{"formula": "elemental silicon (Si)", "case": "As-Pt pair (AsSi–PtSi)", "xc": "HSE06", "remark": "shallow levels aren't counted", "highest stable charge state q_max [e]": 1, "lowest stable q [e]": -1}